- tetragonal KRh2P2 [I4/mmm, tetragonal]: DFT-PBEsol lowest optical-branch frequency at the BZ center (negative for an imaginary mode) 99.09 cm^-1, average linear CTE at 300 K 15.74 ×10⁻⁶ K⁻¹, thermodynamic Grüneisen parameter γ_th at 300 K 1.192, molar heat capacity at constant pressure and 300 K 115.20 J/(mol K), absolute entropy at 298.15 K 145.60 J/(mol K)
- Li2AuSn [F-43m], at 4 GPa: PET-OMAD-S (machine-learned potential) lowest optical-branch frequency at the BZ center (negative for an imaginary mode) 133.2 cm^-1, average linear CTE at 300 K 16.38 ×10⁻⁶ K⁻¹, thermodynamic Grüneisen parameter γ_th at 300 K 1.704, molar heat capacity at constant pressure and 300 K 91.60 J/(mol K), absolute entropy at 298.15 K 127.20 J/(mol K)